Calculated properties

According to PBEsol, orthorhombic Sr3SnTi2O9 in Cmmm has a lattice parameter along the a axis of 5.584 angstrom, a b of 16.76 angstrom, a length of lattice vector c of 3.962 angstrom, a ρ of 5.564 g cm⁻³, a mean nearest-neighbour distance of 2.099 angstrom and a mean interatomic distance between titanium and its 6 nearest neighbouring atoms of 1.956 angstrom.

At the r²SCAN+U level, tetragonal Cs2MgMnF6 in P4/mmm shows a ρ of 4.93 g cm⁻³.

At the r²SCAN+rVV10 level, tetragonal SrCu2Sb2 in P4/nmm shows a bulk modulus B of 70 GPa.

At the PBEsol level, hexagonal TiN (titanium nitride) in P63/mmc shows a ρ of 5.47 g cm⁻³ and a N(E_F) of 0.40 per eV per atom. In experiments on TiN (NaCl (B1) type, Fm-3m), the density is 5.398 g/cm³ (298 K, theoretical density).

At the optB88-vdW level, a sheet of Bi2Sb2SeSTe4 in Cm (3 layers) (remark: doubtful) shows a VBM depth below vacuum of 6.02 eV.

According to PBEsol, tetragonal barium peroxide (+1.2% (001) biaxial strain) has a strain energy per atom of 2.243 meV/atom and a direction-averaged in-plane stress σ_ip (positive for tension) of 2.104 GPa.

At the r²SCAN+rVV10 level, monoclinic InSn2Cl5 in P21/c shows a ΔH_f of -1.17 eV atom⁻¹.

At the an optimally tuned hybrid (PBE-based, with a spin-orbit correction) level, rhombohedral YBr3 (yttrium bromide) in R-3 shows a calculated band gap indirectness (E_dir − E_g) from the optimally tuned hybrid of 0.29 eV.

According to PBEsol, ScAgSe2 in P-3m1 (+0.75% biaxial strain in the (0001) plane) (remark: without LO-TO splitting) has an ω_max(Γ) of 256 1/cm.

According to r²SCAN, cubic LiYRuH6 in F-43m has a static dielectric constant of 13.5.

At the r²SCAN+U level, triclinic Fe3TiO6 in P1 shows a ρ of 4.99 g cm⁻³ and a signed distance to the hull of all other phases (positive above) of 20 meV/atom.

According to r²SCAN, rhombohedral RbYbO2 in R-3m has a max. atomic moment of 0.91 Bohr magnetons, a volume magnetization μ_0M of 0.18 T and a min(E_non-FM) − E_FM of 0.0 meV per magnetic atom.